Computed values

Ag3 F6 K1 in Cmmm, no. 65 by LDA -> cell volume V (20 atoms) 307.8 Å³
Ba1 Pb1 Zn1 in P6$_{3}$/mmc, no. 194 by vdW-DF3-opt2 -> cell volume V (Z = 2) 194.9 Å³
C3H4N8O4 in P-1 by r2SCAN+rVV10 -> cell volume V 389.9 Å³, number of formula units Z 2
L10 PdFe by EAM (force field) -> cell volume V 26.73 Å³, number of formula units Z 1, volume per atom 13.36 Å³
cubic CsPbBr3 in Pm-3m by PET-OMAD-S (machine-learned potential) -> cell volume V (Z = 1) 202.6 Å³, volume per atom 40.51 Å³
Ag3Bi in Pm-3m by LAK -> cell volume V 90.70 Å³, number of formula units Z 1, volume per atom 22.67 Å³
Ag2Cu3InSn2 in Pm by PET-MAD-S 1.6 (machine-learned potential) -> cell volume V 143.1 Å³, number of atoms in the cell 8
Ba1 P2 Ti1 in C2/m, no. 12 by r2SCAN+D3(BJ)+SOC -> cell volume V 178.9 Å³, number of atoms in the cell 8
Pt6GaPb in P4/mmm by PET-OMat-S (machine-learned potential) -> cell volume V 131.8 Å³, number of formula units Z 1
Co1 La4 Sb2 in Cmmm, no. 65 by r2SCAN -> cell volume V (14 atoms) 418.2 Å³
Gd1 Sb1 Se1 in P4/nmm, no. 129 by r2SCAN+rVV10 -> cell volume V 152.9 Å³, number of formula units Z 2, volume per atom 25.49 Å³
Au1 Ba2 Co1 N2 in Pmmm, no. 47 by r2SCAN -> cell volume V (Z = 1) 122.7 Å³
S1 Se1 Te2 Zn4 in Fmm2, no. 42 by PET-OMat-S (machine-learned potential) -> cell volume V 818.7 Å³, number of formula units Z 4
B1 Be4 in P4/nmm, no. 129 by vdW-DF2 -> cell volume V 78.10 Å³, number of atoms in the cell 10, volume per atom 7.810 Å³
Br2 H4 N1 Rb1 in I4$_{1}$/amd, no. 141 by r2SCAN -> cell volume V (32 atoms) 649.6 Å³
Cu3Au-type ZnPt$_{3}$ by HSE06 -> cell volume V 58.88 Å³, number of atoms in the cell 4, volume per atom 14.72 Å³
Ba2 La1 Rh1 in P4/nmm, no. 129 by r2SCAN -> cell volume V (Z = 2) 348.1 Å³
Ag1 F1 in P6$_{3}$/mmc, no. 194 by HSE06 (remark: doubtful: it relaxed to a cell whose proportions differ from the given one's by over 8%) -> cell volume V 60.59 Å³, number of atoms in the cell 4
Fe3Co4 in I4/mmm by r2SCAN -> cell volume V 158.5 Å³, number of formula units Z 2
Sc2 Y1 in P6/mmm, no. 191 by HISS -> cell volume V 84.33 Å³, number of formula units Z 1
Ba1 La1 N3 Sn2 in R$\bar{3}$m, no. 166 by r2SCAN -> cell volume V (hexagonal axes, Z = 3) 436.6 Å³, volume per atom 20.79 Å³
Cu3 Na2 O4 in Immm, no. 71 by LDA -> cell volume V 189.3 Å³, number of formula units Z 2
SrAu2(SO4)4 in Fddd by r2SCAN -> cell volume V (Z = 8) 2975 Å³, volume per atom 16.17 Å³
SrCa3Zr4O12 in Pm by PBEsol -> cell volume V 260.1 Å³, number of atoms in the cell 20
Br2 Cs1 F1 Sn1 in P2$_{1}$/m, no. 11 by r2SCAN -> cell volume V (10 atoms) 319.3 Å³
Li1 Nb1 O3 in P2$_{1}$/c, no. 14 by r2SCAN -> cell volume V (Z = 8) 480.0 Å³
Ca1 Hf1 Lu2 O6 in R3, no. 146 by HSE06 -> cell volume V (hexagonal axes) 403.8 Å³, number of formula units Z 3
Ag7 Mn1 in Fm$\bar{3}$m, no. 225 by r2SCAN -> cell volume V (32 atoms) 549.4 Å³
Br6 In2 Np1 in P2$_{1}$/c, no. 14 by r2SCAN+U -> cell volume V (Z = 2) 661.3 Å³, volume per atom 36.74 Å³
Mg3 Pb1 S4 in Pm$\bar{3}$m, no. 221 by PBEsol -> cell volume V (Z = 1) 160.0 Å³
Au2 Fe1 Pd5 in I4/mmm, no. 139 by r2SCAN -> cell volume V (Z = 2) 245.0 Å³
Hf1 S4 Se2 Zr2 in Cm, no. 8 by PBE+D3(BJ) -> cell volume V (Z = 2) 407.9 Å³, volume per atom 22.66 Å³